Simulation summary

Within GGA-PBEsol, orthorhombic MnGa2BiO8 [Cmmm] (remark: another spin order may be lower) is found to have a net moment of 1.93 μB per formula unit.
Within r²SCAN, tetragonal Sc3O4 [I4/mmm] is found to have a net moment per formula unit of 0.00 μB.
Within r²SCAN, IrP3O9 [Cc] is found to have a total magnetic moment per formula unit of 0.00 μB.
rutile-type manganese difluoride was studied in GGA-PBEsol (remark: in its own antiferromagnetic order), where its net magnetic moment equals 0.00 μB per formula unit.